Simulation summary

| crystal | space group | functional | ratio of the lowest phonon gap's upper edge to its lower by PBEsol (1 if there is no gap) | zero-point energy by PBEsol [meV per atom] | vibrational entropy at 298 K by PBEsol [J/(mol K)] |
|---|---|---|---|---|---|
| tetragonal CuBe2InTe4 | I-4 | PBEsol, harmonic | 1.05 | 36.4 | 278.4 |